DFT results

1. Zr$_3$V$_2$Ga$_3$ (P6$_3$/mcm, hexagonal): r2SCAN total magnetic moment 0.00 μB/formula unit
2. Cr$_2$MoAu$_{12}$ (I4/m, tetragonal): r2SCAN-L (remark: another spin order may be lower) total spin moment 9.63 μB per formula unit
3. Sr$_2$Fe$_3$O$_3$Se$_2$ (Pbam, orthorhombic): r2SCAN magnetic moment 0.00 μB per formula unit
4. VAu$_3$ (P6$_3$/mmc, hexagonal): LDA magnetic moment 0.00 μB/formula unit
5. Tl$_2$TeO$_3$ (Cm, monoclinic): r2SCAN+rVV10 magnetic moment 0.00 μB/formula unit
6. Sr$_3$Co$_2$Ga$_6$ (Immm, orthorhombic): PBE magnetic moment 0.00 μB per formula unit
7. Co$_3$GaSnS$_2$ (R$\bar{3}$m, rhombohedral): PBE net moment per formula unit 0.00 μB
8. BaSrCrSnO$_6$ (F$\bar{4}$3m, cubic): SCAN M$_{tot}$ 2.0 μB per formula unit
9. PbHgSeS (P3m1, trigonal): HSE06+D3 total magnetic moment 0.00 μB/formula unit
10. Ti2Ga (P63/mmc): vdW-DF-cx net moment 0.00 μB/formula unit
11. Na$_2$Ba(O$_2$)$_2$ (I$\bar{4}$2d, tetragonal): r2SCAN net magnetic moment 0.00 μB/formula unit
12. Co$_3$RuAl$_4$ (R$\bar{3}$m, rhombohedral): r2SCAN magnetic moment per formula unit 0.00 μB
13. CuAu-I-type MnPt: LAK (remark: in its own antiferromagnetic order) total magnetic moment per formula unit 0.00 μB
14. Cu$_2$NiMn$_3$O$_8$ (R$\bar{3}$m, rhombohedral): r2SCAN+U magnetic moment per formula unit 7.0 μB
15. TlCu$_2$Se$_2$ (I4/mmm, tetragonal): r2SCAN magnetic moment 0.00 μB per formula unit
16. BaAuN (C2/m, monoclinic): r2SCAN+rVV10 net magnetic moment 0.00 μB/formula unit
17. Ni$_4$AlSi$_3$ (R3, rhombohedral): r2SCAN magnetic moment 0.00 μB/formula unit
18. Fe$_3$Ir$_{13}$ (Amm2, orthorhombic): r2SCAN magnetic moment 0.00 μB per formula unit
19. LuZrCl$_7$ (P$\bar{1}$, triclinic): PBE net moment per formula unit 0.00 μB
20. SrMn$_2$Nb$_2$O$_9$ (Cmc2$_1$, orthorhombic): r2SCAN (remark: another spin order may be lower) net moment per formula unit 8.01 μB
21. Pb2SeS (R-3m): r2SCAN+rVV10 total magnetic moment 0.00 μB per formula unit
22. TiMo$_2$Ga (P4$_2$/mmc, tetragonal): r2SCAN (remark: the magnetic order is undecided) total spin moment 0.00 μB per formula unit
23. ZnFeAlO$_4$ (Imma, orthorhombic): r2SCAN magnetic moment 0.00 μB/formula unit
24. CdGeSbP (Cc): r2SCAN+rVV10 net moment per formula unit 0.00 μB
25. BiFe$_2$F$_9$ (P321, trigonal): HSE06 (remark: not the ground state) net magnetisation per formula unit 10.00 μ_B
26. RuAlO$_3$ (R$\bar{3}$, rhombohedral): PBEsol (remark: another spin order may be lower) M$_{tot}$ 1.0 μB per formula unit
27. LaGaAl (I41md): r2SCAN magnetic moment per formula unit 0.00 μB
28. Zr6CoNi (I4/mmm): r2SCAN magnetic moment 0.46 μB per formula unit
29. YNi$_5$ (P6/mmm, hexagonal): TPSS total magnetic moment 1.44 μB/formula unit
30. SrCd$_2$I$_6$ (P$\bar{3}$1m, trigonal): r2SCAN+rVV10 magnetic moment 0.00 μB/formula unit
31. CsLaIr$_4$Ge$_2$Si$_2$ (P4/mmm, tetragonal): r2SCAN total spin moment 0.00 μB/formula unit
32. Mn$_3$Co$_2$Ge$_5$ (P3m1, trigonal): r2SCAN (remark: the magnetic order is undecided) magnetic moment 11.33 μB/formula unit